CuLaS2 in P-42_1m, #113
functional: MS1
cell volume (8 atoms): 186.2 Å³
volume per atom: 23.28 Å³

antiperovskite Ca3GeN
functional: PBE
cell volume: 111.8 Å³
number of formula units Z: 1

ordered Mg0.2Cd0.8S0.2Se0.8 in Imm2, #44
functional: PET-OMAD-S (machine-learned potential)
volume of the unit cell (20 atoms): 539.4 Å³

In7Cu2Ag2Au in P2, #3
functional: MACE-MPA-0 (machine-learned potential)
unit-cell volume (12 atoms): 254.2 Å³

chromium heminitride in Pbcn, #60
functional: PBEsol
cell volume (Z = 4): 111.6 Å³
volume per atom: 9.300 Å³

Zn2Au5CuY8 in I4/mmm, #139
functional: PBEsol
conventional cell volume: 702.7 Å³
number of atoms in the cell: 32
volume per atom: 21.96 Å³

Ba2PCl in R-3m, #166
functional: PBEsol
cell volume V (hexagonal axes): 410.1 Å³
number of atoms in the cell: 12
volume per atom: 34.18 Å³

GaInCu2S4 in I-42m, #121
functional: r2SCAN
unit cell volume: 317.1 Å³
number of formula units Z: 2